compound & space group & system & experiment & functional & remark & result \\
\hline
K2Zn2(SO4)3 & P213 & - & - & HSE06 & - & theoretical band-gap energy 6.85 eV \\
KV₆Se₈ & P1, no. 1 & - & - & r2SCAN+rVV10 & - & magnetic moment per atom 0.00 μ_B/atom \\
Nb5V2 & R-3m & - & - & PBEsol & - & average volume per atom 16.2 Å³/atom \\
Ba₂Mg₄InSn₃ & P4̄m2, no. 115 & - & - & r2SCAN & - & theoretical density 4.801 g cm⁻³; mean distance to the closest neighbouring atom 3.054 angstrom; unit cell dimension a 4.864 angstrom; lattice parameter c 12.32 angstrom; mean In-site bond distance (CN = 4) 2.952 angstrom \\
Si₀.₆₆Al₀.₃₄O₁.₈₃ glass & - & - & - & r2SCAN+rVV10 & a learned potential made the glass & Cahill-Pohl minimum thermal conductivity at 300 K 1.1 W/(m·K); Cahill–Pohl κ_min in the high-temperature limit 1.3 W/(m·K); longitudinal wave velocity 6.36 km/s; transverse sound velocity v_t 3.69 km/s \\
K₂Cd(SeO₃)₂ & R3̄m, no. 166 & interstitial Cd, under the most favorable growth conditions for the defect & - & r2SCAN with HSE06 band edges & further charges may be stable & formation energy in the +1 charge state with the Fermi level at the valence band maximum 1.68 eV; formation energy in the 0 charge state with the Fermi level at the valence band maximum 4.79 eV \\
RbH4Cl & Pmmn & - & - & r2SCAN & - & E_g (r2SCAN, no SOC) 5.77 eV \\
C₂₂H₁₈Ag₄N₄O₈ & P1̄, no. 2 & - & - & r2SCAN+rVV10 & - & B/G 3.17; v_l 4.26 km/s; shear wave velocity 2.01 km/s; Debye-averaged speed of sound 2.26 km/s; Debye temperature T_D 317 K; theoretical minimum κ_L 1.0 W/(m·K) \\
HfZr₅N₆ & C2/m, no. 12 & - & - & r2SCAN & - & polarised reflectance contrast ΔR at 633 nm 0 points; average interband ε_2 from 800 to 2500 nm 7.4; mean absorption cross section per unit volume of a small sphere in water at wavelengths from 700 to 1350 nm 0.6 μm² per μm³; mean absorption cross section per unit volume of a small sphere in water at wavelengths from 400 to 700 nm 70.5 μm² per μm³ \\
PtSi(110) film on Si(111) substrate, Y on the Pt site at the interface & - & sheet concentration of 1.3×10¹⁴ atoms/cm² & - & HSE06 & another sort of site lies lower; a lone dopant may differ; an idealized interface; the same calculation in r2SCAN failed its lab check & energy of the dopant on an interfacial Si site with respect to the main interface site -0.56 eV; relative energy (Pt site in the 2nd atomic layer of PtSi vs. main interface site) 0.00 eV; ΔE (substituting for Pt in bulk PtSi, relative to the main interface site) 1.87 eV \\
Ni3V2O8 & Cmce & V 2p core level, reference: vanadium, in space group 229 & - & r2SCAN & - & binding energy relative to the valence band maximum 514.55 eV; core-level shift 2.45 eV; ΔBE (initial-state contribution) 1.10 eV; core-level shift due to final-state effects 1.36 eV \\
MnCr2S4 & C2/m & - & MnCr2S4 (spinel, Fd-3m): saturation moment per atom 0.181 μB (4.2 K, at 10 kOe) & r2SCAN & - & magnetic moment per atom 0.00 μ_B/atom \\
La₃Pd₂ZnIn₃ & P6̄2m, no. 189 & - & - & r2SCAN & - & ε_2^inter(3 eV) 12; ε_2^inter(5 eV) 7.4 \\
Sc₂MnGeSi & C2/m, no. 12 & - & - & r2SCAN & metallic, and in good metals electrons carry most of the heat & B/G 1.34; v_l 6.47 km/s; shear wave velocity 3.95 km/s; Debye-averaged speed of sound 4.37 km/s; Debye temperature T_D 500 K; theoretical minimum κ_L 1.2 W/(m·K) \\
MgRhSb & F4̄3m, no. 216 & - & - & r2SCAN & - & mean Mg Bader volume 6.1 Å3; mean Rh Bader volume 25.6 Å3; mean Sb Bader volume 28.0 Å3 \\
RbPTeO₅ & P1̄, no. 2 & - & - & r2SCAN shifted to the HSE06 gap & - & long-wavelength refractive index 1.74; ε_∞ 3.03; real refractive index (589 nm) 1.77; double refraction at long wavelengths 0.142; 589 nm birefringence 0.159; Abbe no. 36 \\